When ScCo2Ag (P4/mmm) is calculated with GGA-PBEsol, the elastic modulus C12 is 111.7 GPa, the elastic modulus C13 is 123.1 GPa, the elastic modulus C33 is 191.2 GPa, the elastic modulus C44 is 99.74 GPa, the largest atomic spin magnetic moment is 1.038 Bohr magnetons and the isotropic Poisson ratio (VRH) is 0.299.